Compound & Space group & Functional & Cell volume (8 atoms) [Å³] \\
\hline
ReCrB2 & Amm2 & PBEsol & 72.32 \\